Simulation summary

| Crystal | Space group | System | Functional | ΔEf [eV] |
|---|---|---|---|---|
| hexagonal Ca₅Sb₃ | P6₃/mcm, hexagonal | neutral Ca vacancy (V_Ca), Wyckoff 4d, x = 1/3, y = 2/3, z = 0, calcium-rich growth | r2SCAN+rVV10 | 1.55 |